First-principles data

BiSbTe2S (R3m) by r2SCAN+rVV10 -> computed energy gap of a single layer in vacuum 1.05 eV